(100)-oriented Au3TaTe4 surface in P-43m, no. 215, half a layer of Au termination above 2 Te, from the bulk band edges; r2SCAN+rVV10; surface ionization potential (IP) 4.52 eV